{"compound": "BiLaS3", "space_group": "P2_1/m, No. 11", "system": "negative charge carriers (e⁻)", "method": "HSE06 with spin–orbit coupling", "900 K Seebeck coefficient when doped to 1e+18 carriers per cubic centimeter [uV/K]": -590, "900 K Seebeck coefficient when doped to 1e+19 carriers per cubic centimeter [uV/K]": -394, "900 K Seebeck coefficient when doped to 1e+20 carriers per cubic centimeter [uV/K]": -208, "900 K Seebeck coefficient when doped to 1e+21 carriers per cubic centimeter [uV/K]": -61}
{"compound": "Mg3HgS2Te2", "space_group": "P3m1, No. 156", "method": "SevenNet-l3i5 (machine-learned potential)", "lowest ω_opt(Γ) (< 0 if imaginary) [cm-1]": 26.00}
{"compound": "In5Fe2Ti4", "space_group": "P2/m, No. 10", "method": "r2SCAN meta-GGA", "remark": "metallic, and in good metals electrons carry most of the heat", "Pugh's ductility index (B/G)": 1.58, "speed of sound (longitudinal) [km s⁻¹]": 4.86, "sound velocity v_T (shear mode) [km s⁻¹]": 2.85, "mean sound velocity v_m [km s⁻¹]": 3.15, "characteristic Debye temperature Θ [K]": 357, "minimum lattice thermal conductivity κ_min [W m-1 K-1]": 0.85}
{"compound": "WAg", "space_group": "Pm-3m", "method": "r2SCAN meta-GGA", "average volume per atom [A^3/atom]": 16.4}
{"compound": "Au3Ba", "space_group": "Pmmm, No. 47", "method": "r2SCAN meta-GGA", "average QTAIM atomic volume of Ba [Å^3]": 26.3, "average QTAIM atomic volume of Au [Å^3]": 28.4}
{"compound": "CuYSrSe3", "space_group": "Cmcm, No. 63", "method": "DFT (PBEsol)", "formation enthalpy [eV atom⁻¹]": -1.58}
{"compound": "Fe2Si", "space_group": "Cmcm, No. 63", "method": "r2SCAN meta-GGA", "μ_0M_s [T]": 1.55, "spin polarisation at the Fermi level [%]": -49}
{"compound": "UPd3Cs2Se6", "space_group": "Fmmm, No. 69", "method": "r²SCAN+rVV10", "modulus of the U atomic spin moment with SO coupling [μB]": 1.75, "total spin moment M_spin with spin–orbit coupling (SOC) [μB per formula unit]": 1.90}
{"compound": "AuAt", "space_group": "C2/m", "method": "r²SCAN+rVV10", "energy cost of exfoliation per unit area (ΔE_exf) [meV/Å^2]": 15.2, "energy cost per atom of exfoliating a layer [meV/atom]": 81, "ionization potential (IP) of the isolated layer [eV]": 4.37, "single-layer electron affinity [eV]": 2.95}
{"compound": "SrAg2F8", "space_group": "I-4", "method": "HSE06 hybrid DFT", "calculated electronic band gap [eV]": 3.82}
{"compound": "GeF4", "space_group": "I-43m, No. 217", "system": "at a pressure of 2 GPa", "method": "rVV10", "lowest ω_opt(Γ) (< 0 if imaginary) [cm-1]": 157.5}
{"compound": "Sc2CaS4", "space_group": "Fd-3m, No. 227", "method": "r2SCAN meta-GGA", "first-neighbor distance r(Sc–S) [Å]": 2.61, "first-neighbor distance r(Ca–S) [Å]": 2.66}
{"compound": "InAg3Ca", "space_group": "I4mm, No. 107", "system": "(100) face, 8.2 Å thick", "method": "r2SCAN meta-GGA", "E_surf [J/m^2]": 0.77}
{"compound": "HgZn2SeTe2", "space_group": "Cm, No. 8", "method": "r2SCAN meta-GGA", "calculated lowest direct band-gap energy E_dir [eV]": 0.671}
{"compound": "CaGe", "space_group": "Cmcm, No. 63", "system": "(001) face, terminated by CaGe over CaGe", "method": "r2SCAN meta-GGA", "isotropic surface stress f (tensile positive) [N/m]": 1.9}
{"compound": "Al2Ta3Si4", "space_group": "C2, No. 5", "method": "r2SCAN meta-GGA", "incompressibility [GPa]": 177}